crystal & space group & theory & result \\
\hline
bismuth nickel oxide & P4mm & DFT-PBEsol & unit cell volume (Z = 1) 55.78 Å³; volume per atom 11.16 Å³ \\
ordered Mg$_{0.5}$Zn$_{0.5}$O & R$\bar{3}$m & DFT-PBE & unit cell volume (hexagonal axes) 118.7 Å³; number of atoms in the cell 12; volume per atom 9.889 Å³ \\
BaSr2SnO & P4/mmm & DFT-HSE06 & unit cell volume (5 atoms) 145.8 Å³ \\
ZrTi$_3$Sb$_2$P$_2$ & P3m1 & DFT-PBEsol & unit cell volume 145.9 Å³; number of formula units Z 1; volume per atom 18.24 Å³ \\
SrAl$_2$B$_2$O$_7$ & R32 & PW91 & unit cell volume (hexagonal axes) 513.5 Å³; number of atoms in the cell 36; volume per atom 14.26 Å³ \\
Pb$_3$SeTe$_2$ & C2/c & PET-OMat-S (machine-learned potential) & unit cell volume 805.8 Å³; number of atoms in the cell 24 \\
LiTlHfF$_6$ & P312 & DFT-PBEsol & unit cell volume 152.8 Å³; number of formula units Z 1 \\
Y$_6$CoBi$_2$ & P2$_1$/c & DFT-r2SCAN & unit cell volume 526.0 Å³; number of atoms in the cell 18; volume per atom 29.22 Å³ \\
TlPbGaCl$_6$ & P3 & PET-MAD-S 1.6 (machine-learned potential) & unit cell volume (Z = 1) 242.4 Å³ \\
ScAu$_2$Zn & Fm$\bar{3}$m & DFT-r2SCAN & unit cell volume (Z = 4) 277.9 Å³; volume per atom 17.37 Å³ \\
SrV$_2$H$_7$ & C2/c & DFT-r2SCAN & unit cell volume 389.2 Å³; number of formula units Z 4 \\
Si$_6$GeC$_5$ & Cm & DFT-PBEsol & unit cell volume 291.8 Å³; number of formula units Z 2 \\
MgRh$_2$S$_4$ & Fd$\bar{3}$m & DFT-r2SCAN & unit cell volume 1034 Å³; number of formula units Z 8 \\
SmMn$_2$Si$_2$ & I4/mmm & DFT-r2SCAN & unit cell volume (Z = 2) 174.0 Å³; volume per atom 17.40 Å³ \\
La$_2$PdIrMg$_4$ & Amm2 & DFT-r2SCAN & unit cell volume (Z = 2) 373.1 Å³ \\
BTaO$_4$ & F$\bar{4}$3m & DFT (LDA) & unit cell volume 430.2 Å³; number of formula units Z 4; volume per atom 17.93 Å³ \\
cubic indium monophosphide & F$\bar{4}$3m & PBE+D3(BJ) & unit cell volume 206.7 Å³; number of formula units Z 4 \\
tetragonal silicon(IV) sulfide & - & MACE-MPA-0 (machine-learned potential) & unit cell volume 278.6 Å³; number of atoms in the cell 12 \\
PdNi$_5$Sn$_2$ & Pmm2 & PET-OMat-S (machine-learned potential) & unit cell volume 108.5 Å³; number of atoms in the cell 8 \\
Nb12Sb4H & P-4m2 & DFT-r2SCAN & unit cell volume 297.2 Å³; number of formula units Z 1; volume per atom 17.48 Å³ \\
dibismuth tritelluride & Pnma & HSE06+D3 & unit cell volume 639.8 Å³; number of atoms in the cell 20 \\
copper aluminium ditelluride & I$\bar{4}$2d & r2SCAN+rVV10 & unit cell volume (Z = 4) 432.3 Å³ \\
ordered ZnSe$_{0.8}$Te$_{0.2}$ & I$\bar{4}$m2 & Stillinger-Weber (force field) & unit cell volume 479.7 Å³; number of atoms in the cell 20 \\
WC-type niobium(III) nitride & P$\bar{6}$m2 & DFT-PBE & unit cell volume 22.24 Å³; number of atoms in the cell 2 \\